Calculations on a substitutional tin impurity at the indium site in ScIn(BO3)2 (R-3, no. 148) with r2SCAN with HSE06 band edges yield a PL band width W(300 K) for hole capture by the -1 state of 0.76 eV.

With r2SCAN+rVV10 with HSE06 band edges, we obtain for a substitutional magnesium impurity at the copper site in KCuS (Pnma, no. 62) a PL band width W(300 K) for hole capture by the 0 state of 0.43 eV.

With r2SCAN with HSE06 band edges, we obtain for a substitutional chromium impurity at the zinc site in ordered Cd0.25Zn0.75S (P-43m, no. 215) (remark: further charges may be stable) an emission FWHM at 300 K for electron capture in charge state +1 of 0.36 eV.

With r2SCAN+rVV10 with HSE06 band edges, we obtain for a substitutional chlorine impurity at the sulfur site in r-BS (R-3m, no. 166) a PL band width W(300 K) for hole capture by the 0 state of 0.37 eV.

With r2SCAN+rVV10 with HSE06 band edges, we obtain for a substitutional thulium impurity at the sodium site in CsNaTe (P4/nmm, no. 129) (remark: further charges may be stable) a PL band width W(300 K) for hole capture by the +1 state of 0.31 eV.

Calculations on Li on Cd's site in CdBeS2 (I-42d) with r2SCAN with HSE06 band edges yield an emission FWHM at 300 K for electron capture in charge state 0 of 0.46 eV.

Calculations on a substitutional titanium impurity at the tantalum site in MgTa2O6 (Pbcn, no. 60) with r2SCAN with HSE06 band edges yield an emission FWHM at 300 K for electron capture in charge state 0 of 0.78 eV.

Calculations on interstitial H in BaNbSbO6 (P-31c) with r2SCAN with HSE06 band edges (remark: further charges may be stable) yield a PL band width W(300 K) for hole capture by the 0 state of 0.54 eV.

With DD-RSH-CAM, we obtain for a substitutional aluminum impurity at the silicon site in sinoite (Si2ON2) (remark: further charges may be stable) an emission FWHM at 300 K for electron capture in charge state 0 of 0.84 eV.

Calculations on Mg on Cu's site in BaCuSeF (P4/nmm) with r2SCAN with HSE06 band edges yield a PL band width W(300 K) for hole capture by the -1 state of 0.46 eV.

With r2SCAN with HSE06 band edges, we obtain for Mg on In's site in In2Ge2O7 (Fd-3m) (remark: further charges may be stable) an emission FWHM at 300 K for electron capture in charge state 0 of 0.64 eV.

Calculations on antisite aluminum on the copper sublattice in Cu2AlBS4 (I-4, no. 82) (at (0, 0, 0), Wyckoff 2a) with r2SCAN with HSE06 band edges (remark: further charges may be stable) yield a PL band width W(300 K) for hole capture by the 0 state of 0.44 eV.